| compound | space group | functional | energy gain of the best antiparallel spin arrangement over parallel alignment in the random phase approximation [meV per magnetic atom] |
|---|---|---|---|
| Ni2Fe2O9Se2 | No. 150 | derived from the RPA on the spins' coupling (on r²SCAN+U's orbitals) | 132 |